crystal & symmetry & theory & reflectance dip wavelength [nm] & dip reflectivity R$_{dip}$ [%] \\
\hline
intermetallic La$_{2}$PtAg & P2$_{1}$/m, monoclinic & r²SCAN & 400 & 34 \\
intermetallic VGaAl$_{2}$ & I4/mmm, tetragonal & r²SCAN & 390 & 50 \\
lanthanum nickel ruthenium chloride (La$_{6}$NiRu$_{2}$Cl$_{3}$) & C2/m, monoclinic & r2SCAN+rVV10 & 490 & 36 \\
strontium iron technetium oxide (Sr$_{2}$FeTcO$_{6}$) & I4/m, tetragonal & r2SCAN+U & 590 & 12 \\
intermetallic La$_{2}$Zn$_{3}$Ga$_{4}$Al & P$\bar{4}$m2, tetragonal & r²SCAN & 740 & 55 \\
intermetallic HfZrAgAu & P4mm, tetragonal & r²SCAN & 630 & 50 \\
Hf2AlC & R-3m & r²SCAN & 420 & 46 \\
Hf8C5 & R-3m & r²SCAN & 430 & 36 \\